DFT results

## Al<sub>2</sub>Pt<sub>2</sub>CoFeTi<sub>2</sub> [P-4m2]
r²SCAN results
wavelength (dip in reflectance): 610 nm
reflectance (dip in reflectance): 46 %

## Ir<sub>2</sub>MnW [I4/mmm]
r²SCAN results
wavelength (dip in reflectance): 740 nm
reflectance (dip in reflectance): 54 %

## Sn<sub>2</sub>InY<sub>5</sub> [I4/mcm]
r²SCAN results
wavelength (dip in reflectance): 390 nm
reflectance (dip in reflectance): 36 %

## RuO2 [Pa-3]
r²SCAN results
wavelength (dip in reflectance): 470 nm
reflectance (dip in reflectance): 16 %

## Bi<sub>6</sub>AuAg [R-3]
r2SCAN+rVV10 results
wavelength (dip in reflectance): 470 nm
reflectance (dip in reflectance): 72 %

## Ti2CTe [P63/mmc]
r²SCAN results
wavelength (dip in reflectance): 400 nm
reflectance (dip in reflectance): 37 %

## Mg5Ga2Sn [I4/mcm]
r²SCAN results
wavelength (dip in reflectance): 650 nm
reflectance (dip in reflectance): 66 %

## Bi<sub>2</sub>PdCa [P4/nmm]
r2SCAN+rVV10 results
wavelength (dip in reflectance): 430 nm
reflectance (dip in reflectance): 32 %

## Ir<sub>6</sub>Sc<sub>2</sub>C [Fm-3m]
r²SCAN results
wavelength (dip in reflectance): 740 nm
reflectance (dip in reflectance): 44 %

## Pd<sub>6</sub>MgLa [P4/mmm]
r²SCAN results
wavelength (dip in reflectance): 570 nm
reflectance (dip in reflectance): 46 %

## PtRh<sub>2</sub>La<sub>6</sub>N [R3]
r²SCAN results
wavelength (dip in reflectance): 440 nm
reflectance (dip in reflectance): 40 %